Computed values

crystal	space group	theory	result
tetragonal MnGeO4	I4_1md	r2SCAN+U	conventional cell volume 223.0 Å³; number of atoms in the cell 24
orthorhombic Cs2AgIBr2	Pnma	HSEsol	conventional cell volume (Z = 4) 972.5 Å³; volume per atom 40.52 Å³
monoclinic POCl2F	C2/m	r2SCAN+rVV10	conventional cell volume (20 atoms) 430.6 Å³
rhombohedral Ba2MgB2O6	R-3m	SevenNet-l3i5+D3(BJ) (machine-learned potential)	conventional cell volume (hexagonal axes) 415.7 Å³; number of atoms in the cell 33
cubic ordered Na0.75Li0.25H	Pm-3m	MS2	conventional cell volume (8 atoms) 98.40 Å³; volume per atom 12.30 Å³
Nb2NiAl3	R-3m	PET-OMat-S (machine-learned potential)	conventional cell volume (hexagonal axes, Z = 3) 270.6 Å³; volume per atom 15.03 Å³
gamma-TiCu	P4/nmm	EAM (force field)	conventional cell volume 59.38 Å³; number of atoms in the cell 4
orthorhombic MgY2NiAg	Cmmm	PET-OMat-S (machine-learned potential)	conventional cell volume (Z = 4) 449.6 Å³
tetragonal GeSi2N4	I-42d	MACE-MPA-0 (machine-learned potential)	conventional cell volume 290.5 Å³; number of atoms in the cell 28
FeZn3	Pm-3m	DFT (r2SCAN)	conventional cell volume (4 atoms) 52.04 Å³; volume per atom 13.01 Å³
tetragonal IrCu2Ga	P4/mmm	DFT (LDA)	conventional cell volume (4 atoms) 49.72 Å³
hexagonal RbPb2AsBr2	P-6m2	r2SCAN+rVV10	conventional cell volume 197.3 Å³; number of formula units Z 1
Cr3MnNi12	P4/mmm	DFT (r2SCAN)	conventional cell volume (16 atoms) 176.3 Å³
NiAs-type RhBi	P63/mmc	DFT (r2SCAN)	conventional cell volume (4 atoms) 84.08 Å³
tetragonal YFe2Co2	I4/mmm	DFT (r2SCAN)	conventional cell volume (10 atoms) 151.0 Å³
Ta2Mo5	C2/m	r2SCAN+rVV10	conventional cell volume 225.4 Å³; number of formula units Z 2